Calculated properties

| formula | space group | functional | remark | result |
|---|---|---|---|---|
| IrK3O6Sr2 | C2/m | r2SCAN | - | mean Bader charge on potassium atoms 0.81 e; mean Bader charge on strontium atoms 1.56 e; mean Bader charge on iridium atoms 1.92 e; mean Bader charge on oxygen atoms -1.25 e |
| crystalline W3TaN4/Al2O3 | - | r2SCAN with HSE06 band edges | a learned potential made the glass; doubtful | p-SBH 3.157 eV |